Calculations on LiPtSn₄ in I4/mcm with r²SCAN yield a unit cell volume of 527.5 Å³, a number of formula units Z of 4 and a volume per atom of 21.98 Å³.
Calculations on LiMgMn₂S₄ in Pc with r²SCAN yield a unit cell volume (16 atoms) of 341.8 Å³ and a volume per atom of 21.36 Å³.
With MACE-MPA-0 (machine-learned potential), we obtain for lead(IV) sulfide in Fd3̄m a unit cell volume (Z = 16) of 1283 Å³ and a volume per atom of 26.73 Å³.
Calculations on InAl₃P₃As in P3m1 with PET-OMat-S (machine-learned potential) yield a unit cell volume (8 atoms) of 182.6 Å³.
Calculations on body-centered cubic gold with PET-MAD-S 1.6 (machine-learned potential) yield a unit cell volume of 35.64 Å³ and a number of atoms in the cell of 2.
With HSEsol, we obtain for Cu₃PSe₃S in Pmn2₁ a unit cell volume of 307.0 Å³ and a number of atoms in the cell of 16.
Calculations on LaCu₃Al₂ in P6/mmm with HSE12s yield a unit cell volume of 105.1 Å³, a number of formula units Z of 1 and a volume per atom of 17.52 Å³.
Calculations on In₄GaSb₃As₂ in Cm with SevenNet-0 (machine-learned potential) yield a unit cell volume of 646.4 Å³ and a number of formula units Z of 2.
Calculations on Lu₄Pt₇As₆ in Im3̄m with r²SCAN yield a unit cell volume (34 atoms) of 608.6 Å³.
With GGA-PBEsol, we obtain for Cs2AgAsBr6 in P4/mmm a unit cell volume of 316.8 Å³, a number of atoms in the cell of 10 and a volume per atom of 31.68 Å³.
With r²SCAN, we obtain for zinc-blende indium bismuthide a unit cell volume (Z = 4) of 308.5 Å³ and a volume per atom of 38.56 Å³.
With GGA-PBE, we obtain for In5PSb4 in R3m a unit cell volume (hexagonal axes, 30 atoms) of 1033 Å³.
Calculations on Co₃GaGe₃ in P1̄ with r²SCAN yield a unit cell volume (14 atoms) of 190.4 Å³.
Calculations on Ti2Co3Cu in R-3m with r²SCAN (remark: doubtful) yield a unit cell volume (hexagonal axes) of 229.9 Å³ and a number of formula units Z of 3.
Calculations on AgIn₃As₂Te₂ in P4̄m2 with DFT-LDA yield a unit cell volume (8 atoms) of 237.7 Å³.
Calculations on Mg4ZnCdO6 in C2/m with GGA-PBEsol yield a unit cell volume (24 atoms) of 242.0 Å³ and a volume per atom of 10.08 Å³.